Simulation summary

We ran HSE on Cu4ZnGa3 (R-3m, rhombohedral) and found that its ΔH_f is -0.1 eV atom⁻¹. When ScMoO4 (P2/c, monoclinic) is calculated with r2SCAN0, the ΔH_f is -2.8 eV atom⁻¹. When Ca2MgCu3Ga4 (P-4m2) is calculated with r²SCAN, the ΔH_f is -0.3 eV atom⁻¹. When a random alloy of Pd0.746Rh0.254 (Fm-3m) is calculated with r²SCAN, the ΔH_f is 0.0 eV atom⁻¹. When Cu2BeGeS4 (I-4) is calculated with r²SCAN, the ΔH_f is -0.6 eV atom⁻¹. When RbMnPu2Se4 (Cmcm) is calculated with r2SCAN+rVV10, the ΔH_f is -1.6 eV atom⁻¹. We ran LAK on A15 Mo3Al and found that its ΔH_f is -0.3 eV atom⁻¹. When KInO2 (P6_3/mmc, hexagonal) is calculated with r2SCAN+D4, the ΔH_f is -1.9 eV atom⁻¹.